Computed values

## Li2WN2 in P63/mmc, temperature: 300
Boltzmann equation in the hybrid HSE06 results
mean phonon thermal conductivity at room temperature from Boltzmann transport with the HSE06 hybrid functional: 71.29 W m-1 K-1
min. principal κ_L (300 K, BTE, HSE06): 13.79 W m-1 K-1
κ_L anisotropy (max/min) at room temperature from the HSE06 phonon BTE: 7.25
average phonon broadening relative to mode frequency at room temperature from the BTE with the HSE06 hybrid functional: 0.33 %
wave-like tunneling fraction of κ_L at room temperature from the Boltzmann transport equation with HSE06: 0.15 %

## brannerite-type MgV2O6 in C2/m, temperature: 300
Boltzmann equation in the hybrid HSE06 results
remark: relaxed again to an a axis 7% longer than its try's
mean phonon thermal conductivity at room temperature from Boltzmann transport with the HSE06 hybrid functional: 2.62 W m-1 K-1
min. principal κ_L (300 K, BTE, HSE06): 1.53 W m-1 K-1
κ_L anisotropy (max/min) at room temperature from the HSE06 phonon BTE: 2.42
average phonon broadening relative to mode frequency at room temperature from the BTE with the HSE06 hybrid functional: 6.80 %
wave-like tunneling fraction of κ_L at room temperature from the Boltzmann transport equation with HSE06: 20.00 %